Computed values

Calculations on the Zr-Ir-Pd compound Zr3IrPd2 (Cmmm) with r2SCAN yield a volume-specific absorption cross-section σ_abs/V of a small sphere in H₂O (400–700 nm) of 21 μm²/μm³ and a volume-specific absorption cross-section σ_abs/V of a small sphere in H₂O (700–1350 nm) of 4.4 μm²/μm³.